First-principles data

We ran HSE06+BSE on NaCdIrH6 in F-43m and found that its energy of the lowest bright exciton is 4.543 eV and its refractive index at 589 nm with excitons is 2.409.
We ran HSE06+BSE on C5FeO5 in C2/c and found that its energy of the lowest bright exciton is 2.345 eV.